Within r²SCAN, monoclinic AlGa₃As₂Sb₂ (C2, No. 5) is found to have a volume per atom of 26 Å3/atom.
hexagonal Nb₂FeCo₃ (P6₃/mmc, No. 194) was studied in r²SCAN, where its V_zz(Nb) equals -0.93 ×10²¹ V/m², its niobium electric field gradient (EFG) asymmetry parameter equals 0.46, its absolute value of eQV_zz/h at the niobium nucleus equals 7.22 MHz, its highest Nb NQR frequency equals 1.18 MHz, its V_zz(Fe) equals -2.90 ×10²¹ V/m² and its iron electric field gradient (EFG) asymmetry parameter equals 0.18.
cubic Rb₂LiEuBr₆ (Fm3̄m, No. 225) was studied in r²SCAN+rVV10, where its formation energy equals -1.9 eV/atom.
orthorhombic Mn₂Rh (Cmcm, No. 63) was studied in r²SCAN + spin-orbit coupling, where its magnetocrystalline anisotropy constant equals 0.23 MJ/m³.
Within HSE06, a (102̄) slab of Tutton salt Rb₂Ni(SeO₄)₂·6H₂O (a half-occupied layer of H termination above a half-occupied layer of H and H, from the bulk band edges) is found to have a surface ionisation energy of 7.3 eV.
Within PBEsol, a neutral Co-on-Pt antisite in Fe2CoPt (I-4m2) (36-atom cell, from the pure elements) is found to have an energy of formation of 0.7 eV.
hexagonal Ca₅Pb₉MnSi₉O₃₃ (P6̄, No. 174) was studied in HSE06, where its max. abs. magnetic moment per Mn atom (within atomic spheres) equals 4.33 Bohr magnetons.
CaZnV2O6 (P-1) was studied in r²SCAN+U, where its ΔE_hull equals 98 meV per atom and its volumetric mass density equals 3.76 g/cm^3.
Within r²SCAN+U, monoclinic Li₅Co₃O₈ (C2/m, No. 12) is found to have an electron effective mass along the b axis of 13 m_e.
low-temperature 2H-BaMnO₃ was studied in r²SCAN+U, where its modulus of rigidity (G) equals 34.0 GPa, its elastic modulus (E) equals 88.6 GPa, its ν equals 0.30, its volumetric mass density equals 5.79 g/cm^3, its K equals 75.0 GPa and its universal anisotropy factor A_U equals 3.7. In the lab, BaMnO3 (β, hexagonal, P63/mmc) shows a density of 6.11 g/cm³ (X-ray density).
orthorhombic CdAu₅Ag₂ (Immm, No. 71) was studied in PBEsol, where its formation energy equals -0.1 eV/atom.
A (011̄2) slab of rhombohedral Li₂(BH₄)(NH₂) (R3̄, No. 148) (H (out of HN) termination above a half-occupied layer of H, H, N (out of HN) and LiH₄, from the bulk band edges) was studied in r²SCAN, where its surface ionisation energy equals 6.2 eV.
Within r²SCAN+rVV10, orthorhombic Ti₂N₂BrCl (Pmm2, No. 25) is found to have a volume per atom of 17 Å3/atom.
A (001) slab of monoclinic Lu₂Hf₃ (P2₁/m, No. 11) was studied in r²SCAN, where its E_surf equals 1.6 J/m^2.
A (112̄8) slab of hexagonal BaGdZn₂Ge₂ (P6₃/mmc, No. 194) was studied in r²SCAN, where its work function Φ equals 3.4 eV.
trigonal Cm₂SiAt₂ (P3̄m1, No. 164) was studied in r²SCAN+rVV10, where its density of states at the Fermi level with spin-orbit coupling equals 0.12 per eV per atom.
Within DD-RSH-CAM with spin-orbit coupling, orthorhombic SbSeI (Pnma, No. 62) (structure relaxed with r2SCAN+rVV10) is found to have a calculated E_g^dir of 1.96 eV.
Within r²SCAN+rVV10, monoclinic Ba₂AlBiAs (P2₁/m, No. 11) is found to have a density of states at the Fermi level with spin-orbit coupling of 0.40 per eV per atom.
Negative charge carriers (e⁻) in epsilon-Tm₂S₃ was studied in HSE06, where its Seebeck coefficient S at T = 300 K and doping concentration 1e+18 cm⁻³ equals -687 μV K⁻¹, its Seebeck coefficient S at T = 300 K and doping concentration 1e+19 cm⁻³ equals -489 μV K⁻¹, its Seebeck coefficient S at T = 300 K and doping concentration 1e+20 cm⁻³ equals -293 μV K⁻¹ and its Seebeck coefficient S at T = 300 K and doping concentration 1e+21 cm⁻³ equals -106 μV K⁻¹.
hexagonal LaPdPb (P6̄2m, No. 189) was studied in r²SCAN, where its average Bader charge of La equals 1.45 e, its average Bader charge of Pd equals -1.04 e and its average Bader charge of Pb equals -0.42 e.
Within r²SCAN, NH4Li2Be2F7 (Pnma) is found to have an electron DOS effective mass of 0.65 m_e, an effective density of states in the conduction band at 300 K of 1.3e+19 per cm³, a gap to the next-higher conduction band of 0.77 eV, a m_h* of 32 m_e, an effective hole mass for density of states calculations of 30 m_e and an effective density of states for holes at T = 300 K of 4.2e+21 per cm³.
Within r²SCAN, orthorhombic CsTlO₂ (Fdd2, No. 43) is found to have a volume per atom of 22 Å3/atom.
Within r²SCAN, tetragonal LaNiAuSi₂ (I4̄m2, No. 119) is found to have a density of states at the Fermi level with spin-orbit coupling of 0.43 per eV per atom.
rhombohedral (CH₆N₃)(BF₄) (R3m, No. 160) was studied in r²SCAN+rVV10, where its elastic stiffness C11 equals 60.3 GPa, its elastic stiffness C12 equals 37.7 GPa, its elastic stiffness C13 equals 7.7 GPa, its elastic stiffness C33 equals 18.8 GPa, its elastic stiffness C44 equals 4.9 GPa and its elastic stiffness C14 equals -3.6 GPa.